formula; symmetry; system; theory; volume per atom [A^3/atom]
Hf₄TiN₄; I4/m, tetragonal; -; BEEF-vdW; 12.6
MgTiAu₆; C2/m, monoclinic; -; r2SCAN meta-GGA; 17.1
NiVO₃; P1̄, triclinic; -; r2SCAN+U; 9.8
Lu2TaN3O; Immm; -; MACE-MPA-0 (machine-learned potential); 13.2
CaPdAlGe; R3m, rhombohedral; -; r2SCAN meta-GGA; 20.8
RbTaSBr4; C2; -; PET-OMat-S+D3(BJ) (machine-learned potential); 30.6
NaAg2AlF6; Fm-3m; at 6 GPa; HSE06 hybrid DFT; 11.8
NaTlBaCl₆; P312, trigonal; -; r2SCAN+rVV10; 29.9